{"formula": "Hf2OsAl3", "sg": "P63/mmc", "xc": "MACE-MPA-0 (machine-learned potential)", "unit cell volume [Å³]": 201.9, "number of formula units Z": 2}
{"formula": "In3Al4P4As3", "sg": "R3m", "xc": "r2SCAN meta-GGA", "conventional cell volume (hexagonal axes, Z = 3) [Å³]": 996.4}
{"formula": "C2Si3", "sg": "Imma", "xc": "DFT (PBEsol)", "unit-cell volume [Å³]": 242.7, "number of formula units Z": 4}
{"formula": "TiTa2ON4", "sg": "Pmma", "xc": "r²SCANh", "unit cell volume (Z = 4) [Å³]": 391.7, "volume per atom [Å³]": 12.24}